Simulation summary

According to r²SCAN, BCo₂Fe₂ (Pmmn) (remark: the magnetic order is undecided) has a net moment of 7.66 μB per formula unit.
According to r²SCAN, Ba3Er4O9 (P3) (remark: 4f moments left out) has a magnetic moment of 0.00 μB per formula unit.
At the r2SCAN+rVV10 level, O₃Sn₂Sr (Pcca) shows a magnetic moment per formula unit of 0.00 μB.
At the r²SCAN level, AuCdCuSe₄Si (I4̄) shows a net magnetic moment of 0.00 μB per formula unit.